DFT results

With DFT-HSE06, we obtain for CsCl-type CoSi (#221) a unit-cell volume of 21.09 Å³ and a number of formula units Z of 1.
Calculations on ThCr2Si2-type KNi2Se2 (#139) with DFT-PBE yield a unit-cell volume (10 atoms) of 205.7 Å³.
With DFT-PBEsol, we obtain for CaCu5-type Co5Y a unit-cell volume of 78.80 Å³ and a number of formula units Z of 1.
With DFT-r2SCAN, we obtain for AlScO3 perovskite (#62) a unit-cell volume (20 atoms) of 185.6 Å³.